{"formula": "Co3 Fe2 Ni1", "sg": "Pmm2", "xc": "MACE-MPA-0 (machine-learned potential)", "conventional cell volume (Z = 1) [Å³]": 68.07}
{"formula": "LiBr", "sg": "Pm-3m", "xc": "PET-OMAD-S (machine-learned potential)", "conventional cell volume [Å³]": 41.61, "number of formula units Z": 1}